{"compound": "PtRhSn2Zn3", "space_group": "P6_3/mmc, No. 194", "method": "r2SCAN meta-GGA", "average Bader volume of Rh [Å^3]": 18.8, "average Bader volume of Pt [Å^3]": 24.0, "average Bader volume of Zn [Å^3]": 13.6, "average Bader volume of Sn [Å^3]": 20.4}
{"compound": "Mo2C/GaP(110) interface", "method": "r2SCAN meta-GGA", "interfacial energy [J/m²]": 1.24}
{"compound": "FrK2CrO4", "space_group": "I-42m", "method": "r²SCAN + SOC", "spin magnetization μ₀M [T]": 0.07}
{"compound": "K2O12PbTe3", "space_group": "R-3m, No. 166", "method": "r2SCAN meta-GGA", "r2SCAN-calculated gap in the absence of spin-orbit effects [eV]": 1.42}
{"compound": "MnSn6", "space_group": "Cmcm, No. 63", "method": "r2SCAN meta-GGA", "crystal density [g/cm³]": 7.137, "average nearest-neighbor distance [Å]": 2.911, "unit-cell parameter a [Å]": 9.008, "unit-cell parameter b [Å]": 6.761, "length of lattice vector c [Å]": 11.72, "mean distance between the tin site and the 11 closest atoms [Å]": 3.312}
{"compound": "Lu2NS", "space_group": "P6_3/mmc, No. 194", "method": "r2SCAN meta-GGA", "calculated bandgap energy [eV]": 0.0}
{"compound": "zinc pertechnetate", "space_group": "P-3m1, No. 164", "method": "r²SCAN+rVV10 shifted to the HSE06 gap", "zero-frequency electronic refractive index": 2.07, "high-frequency dielectric constant": 4.29, "index of refraction n for 589 nm light": 2.14, "long-wavelength birefringence": 0.004, "birefringence Δn at 589 nm": 0.002, "ν_d": 20}
{"compound": "C7Cr2Sc5", "space_group": "Cmmm, No. 65", "method": "r2SCAN meta-GGA", "volume scaling exponent of the magnetic moment": 4.85, "bulk modulus (K) [GPa]": 153}
{"compound": "BaLa2S5Zn", "space_group": "I4/mcm, No. 140", "method": "r2SCAN meta-GGA", "shear modulus μ [GPa]": 35.0, "modulus of elasticity in tension [GPa]": 88.5, "ν": 0.27, "crystal density [g/cm³]": 4.85, "bulk modulus (K) [GPa]": 62.9, "elastic anisotropy index Aᵁ": 0.05}
{"compound": "AlBaGaTe4", "space_group": "P4/nbm, No. 125", "system": "tellurium vacancy (V_Te)", "method": "r²SCAN+rVV10 with HSE06 band edges", "remark": "further charges may be stable", "ZPL (e⁻ capture at q = +1) [eV]": 0.87, "relaxation energy E_rel (electron capture, initial charge +1) [eV]": 0.59, "average phonon energy for electron capture in charge state +1 [meV]": 16, "HR factor S, lower limit (e⁻ capture, charge state +1)": 36.3, "classical barrier for electron capture by multiphonon emission at a center of charge +1 [eV]": 0.03}
{"compound": "O2Sc3Sn", "space_group": "P6_3/mmc, No. 194", "system": "with the lattice vectors of Sc3SnN2", "method": "DFT-LDA", "DOS within ~0.4 eV of E_F [states/eV per atom]": 0.502}
{"compound": "ordered Mg0.75Hg0.25S", "space_group": "P-43m, No. 215", "system": "sulfur interstitial (S_i)", "method": "r²SCAN with HSE06 band edges", "remark": "further charges may be stable", "ZPL (e⁻ capture at q = +2) [eV]": 2.17, "relaxation energy E_rel (electron capture, initial charge +2) [eV]": 1.62, "average phonon energy for electron capture in charge state +2 [meV]": 26, "HR factor S, lower limit (e⁻ capture, charge state +2)": 61.3, "classical barrier for electron capture by multiphonon emission at a center of charge +2 [eV]": 0.05}
{"compound": "AgLiO4Sr2", "space_group": "P4/mmm, No. 123", "method": "vdW-DF2", "average volume per atom [Å³ per atom]": 15}
{"compound": "As2Co2Mn", "space_group": "P2_1/m, No. 11", "method": "r²SCAN+rVV10", "ΔE_f [eV/atom]": -0.2}
{"compound": "Ti5TaN6", "space_group": "C2/m", "method": "r2SCAN meta-GGA", "ΔE_f [eV/atom]": -1.8}
{"compound": "Zr2TiNi2Pd2As4", "space_group": "Pm", "method": "r2SCAN meta-GGA", "4d orbital population per Pd atom (occupied states)": 9.2, "E_F-referenced center of mass of the occupied Pd 4d partial DOS [eV]": -3.74, "4s orbital population per As atom (occupied states)": 1.6, "E_F-referenced center of mass of the occupied As 4s partial DOS [eV]": -12.17, "4p orbital population per As atom (occupied states)": 3.8, "E_F-referenced center of mass of the occupied As 4p partial DOS [eV]": -4.28}